First-principles data

- rock-salt InN in Fm-3m: AM05 cell volume 100.8 Å³, number of formula units Z 4
- barium strontium telluride BaSrTe₂ in P4/mmm, #123: DFT-PBEsol cell volume 156.5 Å³, number of formula units Z 1, volume per atom 39.13 Å³
- intermetallic ZrScGa₄ in P6/mmm, #191: PET-OMat-S (machine-learned potential) cell volume (Z = 1) 106.6 Å³
- Mg₄La₄Bi₃SbO₂ in Amm2, #38: hybrid DFT (HSE06) cell volume 671.9 Å³, number of atoms in the cell 28